Simulation summary

| crystal | space group | functional | result | expt. |
|---|---|---|---|---|
| Ge2Se3 | P21/c | r2SCAN+rVV10 | modulus of rigidity 12 GPa; modulus of elasticity in tension 30 GPa | Ge2Se3 (amorphous): shear modulus 8.86 GPa (glass, listed for glass transition range) |
| lead sulfite | P21/m | r2SCAN | modulus of rigidity 24.9 GPa; modulus of elasticity in tension 65.7 GPa; Poisson's ratio (μ) 0.32; ρ 6.47 g/cm^3; bulk modulus 58.7 GPa; elastic anisotropy index Aᵁ 0.69 | density 6.44 g/cm³ (scotlandite, monoclinic, calculated from X-ray cell) |
| cesium tetraiodoferrate(III) | P21/c | r2SCAN+U+rVV10 | modulus of rigidity 5.2 GPa; modulus of elasticity in tension 13.5 GPa; Poisson's ratio (μ) 0.29; ρ 4.47 g/cm^3; bulk modulus 10.8 GPa; elastic anisotropy index Aᵁ 0.58 | - |
| Ce6Mg23Si | Fm-3m | r2SCAN | modulus of rigidity 23.6 GPa; modulus of elasticity in tension 58.9 GPa; Poisson's ratio (μ) 0.25; ρ 3.06 g/cm^3; bulk modulus 38.9 GPa; elastic anisotropy index Aᵁ 0.51 | - |